crystal & symmetry & system & theory & remark & result \\
\hline
fluorite-type PtSn$_{2}$ & - & (110) face & r2SCAN & - & surface energy 0.7 J/m2 \\
MgNb2Co3Bi3 & Cc & - & HSE06 & - & computed least direct gap 1.39 eV; computed band gap with spin-orbit coupling 1.33 eV; computed least direct gap with spin-orbit coupling 1.33 eV \\
GdCuMg7Hg23Te32 & Cm & - & r2SCAN+rVV10 & the magnetic order is undecided & largest atomic moment 7.06 μB; magnetisation 0.04 T; lead of parallel spins over the best other order 0.0 meV per magnetic atom \\
orthorhombic Sr$_{3}$P$_{4}$(010) covered by cubic MgPd(111) & - & - & r2SCAN+rVV10 & - & shortest distance across 2.28 Å; interface dipole 1.55 eV \\
R-3m Y2C(0001) on I4/mcm CuAl2(110) & - & - & r2SCAN+rVV10 & - & work of separation 2.45 J/m²; shortest distance across 2.87 Å; contact potential -0.495 eV \\
PdTl$_{2}$Br$_{2}$Cl$_{4}$ & I4/mmm, #139 & (100) face, 10.4 Å thick & mTASK & - & surface ionization energy 7.4 eV \\
HgV$_{2}$(P$_{2}$O$_{7}$)$_{2}$ & P-1, #2 & - & r2SCAN+U & - & energy above hull 0.0 meV/atom; density 4.14 g/cm³; formation energy with spin-orbit coupling -2.358 eV/atom \\
Ba$_{2}$CrO$_{5}$ & C2/m, #12 & - & r2SCAN & elastically unstable & density 4.65 g/cm³ \\
FeO$_{2}$Tl & #4 & - & r2SCAN+U & - & volume 18 Å³/atom \\
In2AlAs2P & Cm & - & HLE17 & - & computed band gap 0.9 eV \\
La$_{3}$AuSiS$_{7}$ & P6$_{3}$, #173 & - & r2SCAN & - & elastic constant (C11) 114 GPa; elastic constant (C12) 40.3 GPa; elastic constant (C13) 46.2 GPa; elastic constant (C33) 115 GPa; elastic constant (C44) 32.8 GPa \\
Ba$_{2}$ZnSi$_{2}$O$_{7}$ & C2/c, #15 & - & HSEsol & - & formation energy -2.9 eV/atom \\
SmPdAs & P6$_{3}$mc, #186 & electrons as charge carriers & r2SCAN with spin–orbit coupling & The undoped crystal's own electrons and holes change the coefficient by 10 μV/K or more up to 10²¹ per cm³ at 300 K, up to 10²¹ at 600 K and up to 10²¹ at 900 K, and the second set's often at heavier doping and lower temperature too. Those values hang on the overlap, and on giving electrons and holes the same relaxation time. r2SCAN can close a real gap. In the DFT code and without spin-orbit coupling, HSE06 gives these bands no gap & Seebeck coefficient at 900 K (doping 1e+18 per cm³) -8 μV/K; Seebeck coefficient at 900 K (doping 1e+19 per cm³) -8 μV/K; Seebeck coefficient at 900 K (doping 1e+20 per cm³) -13 μV/K; Seebeck coefficient at 900 K (doping 1e+21 per cm³) -50 μV/K \\
FeTaNbO$_{6}$ & Cm, #8 & parallel (FM) spin order & LDA & - & computed band gap 0.0 eV \\
FeGeF$_{4}$ & C2/c, #15 & - & r2SCAN+U+rVV10 & - & bulk modulus 26 GPa \\
YPd5Sb & P4/mmm & - & r2SCAN & - & states at Fermi level with spin-orbit coupling 0.23 per eV per atom \\
NaTlUCl$_{6}$ & P-31c, #163 & - & r2SCAN+U shifted to the HSE06 gap & - & onset of direct absorption at 1 per μm 3.28 eV; computed onset above band gap 0.06 eV; onset of direct absorption at 10 per μm 5.44 eV; direct absorption at 589 nm 0.00 per μm; efficiency of an ideal solar cell 0.5 μm thick by direct absorption 0.7 % \\
Si2N2O & Cmc21 & C on N's site next to a vacancy of N & r2SCAN & C_N–v_N can rearrange into a lower defect; at or just beyond a band edge in HSE06 & transition level above valence band (-2/-3) 6.06 eV \\
NbV2C2 & R-3m & - & PBEsol & - & density of states within about 0.2 eV of the Fermi level 0.517 states/eV per atom; shear modulus (Hill average) 138.0 GPa; Young's modulus (Hill average) 348.9 GPa; elastic constant C11 482.1 GPa; elastic constant C12 113.1 GPa; elastic constant C13 148.7 GPa \\
Ag$_{2}$HfBr$_{6}$ & R-3, #148 & (02-21) face & r2SCAN+D4 & - & surface energy 0.2 J/m2 \\
PbCrO(BO$_{3}$) & Pnma, #62 & - & HSE06 & - & computed band gap 3.4 eV \\
LiLuSTe & P3m1 & (11-20) surface, 8.2 Å film & HSE06 & - & surface energy 0.5 J/m2 \\
La$_{3}$GaN & Pm-3m, #221 & - & r2SCAN & - & density 6.38 g/cm³; energy above competing phases -34 meV/atom; cohesive energy 4.84 eV/atom; states at Fermi level 0.45 per eV per atom \\
Al$_{2}$WO$_{6}$ & P4$_{2}$/mnm, #136 & interstitial Cu atom & r2SCAN, against HSE06's band edges & - & defect's deepest level, from the nearer band edge 0.89 eV \\
C4H4Cl2HgN2O & P21/c & at 1.5 GPa & LDA & - & computed band gap 2.7 eV \\
Mo$_{3}$Ru$_{2}$N & P4$_{1}$32, #213 & - & r2SCAN & - & states at the Fermi level per eV per atom of its element (Mo 4d) 1.00; states at the Fermi level per eV per atom of its element (Ru 4d) 1.12; states at the Fermi level per eV per atom of its element (N 2p) 0.15 \\
WPd$_{2}$ & Immm, #71 & - & PBEsol & - & lowest optical phonon at the zone centre (negative if imaginary) 122.0 cm⁻¹; electron-phonon coupling constant λ 0.365; electrons' mean free path at 300 K 7.226 nm \\
KCdInBr6 & P-31c & - & r2SCAN+rVV10 & - & energy above hull 20 meV/atom; cohesive energy 2.76 eV/atom; density 4.15 g/cm³ \\
Am2AuP2O & C2/m & - & r2SCAN & - & site moments (Au) -0.04 μB; site moments (O) -0.13 μB \\
CaFe2O4-type SrIn$_{2}$O$_{4}$ & - & interstitial O & r2SCAN with HSE06 band edges & further charges may be stable & unpaired electrons (charge +2) 0.00; unpaired electrons (charge +1) 1; unpaired electrons (charge 0) 0.00; unpaired electrons (charge -2) 0.00 \\
CsK$_{2}$OsO$_{4}$ & I-4m2, #119 & Co dopant on an Os site, 1 in every 4 substituted & PBEsol & - & density of states within about 0.4 eV of the Fermi level 0.557 states/eV per atom; spin polarisation near the Fermi level 5.09 %; net spin moment of the cell 4.597 μB; largest spin moment on one atom 1.876 μB \\
AuCu$_{2}$ & Cmcm, #63 & - & BLYP & - & density of states within about 0.4 eV of the Fermi level 0.273 states/eV per atom \\